DFT results

Task: estimate the DFT-r2SCAN result for Sc$_{3}$PtC (#221).
Answer: formation energy -0.81 eV per atom

Q: What does DFT-r2SCAN give for ScTe (P63/mmc)?
A: The formation energy is -1.32 eV per atom.